We ran LDA on MgHfF6 in R-3, #148 and found that its unit-cell volume (hexagonal axes, 24 atoms) is 358.9 Å³.
When V2Se3Te in Pmn21, #31 is calculated with PBE+D3(BJ), the cell volume (12 atoms) is 244.9 Å³.
We ran r²SCAN on SrFeO2F in P4/mmm, #123 and found that its unit-cell volume (Z = 1) is 61.45 Å³ and its volume per atom is 12.29 Å³.
When Hf2Ni2Pd in I4/mmm, #139 is calculated with r²SCAN, the cell volume is 155.8 Å³ and the number of atoms in the cell is 10.
We ran PET-OMat-S (machine-learned potential) on Ga2AsSb in Cm and found that its unit cell volume is 428.7 Å³ and its number of formula units Z is 4.
We ran r²SCAN on Y4RhAl3 in Pmm2, #25 and found that its volume of the unit cell is 192.1 Å³ and its number of formula units Z is 1.
When Ti3MoN2 in Imm2, #44 is calculated with PET-MAD-S 1.6 (machine-learned potential), the unit cell volume is 147.4 Å³, the number of atoms in the cell is 12 and the volume per atom is 12.28 Å³.
When Li2Sr2Zn15 in R-3m, #166 is calculated with r²SCAN, the volume of the unit cell (hexagonal axes, 57 atoms) is 949.6 Å³.